Calculations on TaSe2H (R3m) with r2SCAN+D3(BJ) yield a cell volume V (hexagonal axes) of 202.2 Å³, a number of atoms in the cell of 12 and a volume per atom of 16.85 Å³.
Calculations on Sr3InO (No. 221) with rSCAN yield a cell volume V (Z = 1) of 140.8 Å³.
Calculations on YGe (No. 216) with optB88-vdW yield a cell volume V (Z = 4) of 275.1 Å³.
With PBEsol, we obtain for TlAlS2 (I-4m2) a cell volume V of 179.1 Å³, a number of formula units Z of 2 and a volume per atom of 22.39 Å³.
With PET-OMAD-S (machine-learned potential), we obtain for Y2PtGa3 (No. 8) a cell volume V of 232.2 Å³ and a number of atoms in the cell of 12.
Calculations on Mo2Ru (Fm-3m) with PBE yield a cell volume V of 213.3 Å³, a number of formula units Z of 4 and a volume per atom of 17.78 Å³.
With r2SCAN+rVV10, we obtain for Sc2GeSe4 (Fd-3m) a cell volume V (Z = 8) of 1425 Å³.
Calculations on Dy3AsS2 (Immm) with r2SCAN yield a cell volume V (Z = 2) of 264.8 Å³ and a volume per atom of 22.07 Å³.
With r2SCAN, we obtain for Ti5Ru4Ga (No. 123) a cell volume V (Z = 1) of 146.1 Å³ and a volume per atom of 14.61 Å³.
With r2SCAN, we obtain for BaSrBiInO6 (No. 216) a cell volume V (Z = 4) of 592.4 Å³ and a volume per atom of 14.81 Å³.
With PET-OMat-S (machine-learned potential), we obtain for SrAg2GeS4 (No. 23) a cell volume V of 371.6 Å³ and a number of formula units Z of 2.
Calculations on LiInSe2 (No. 115) with r2SCAN yield a cell volume V (Z = 1) of 104.3 Å³.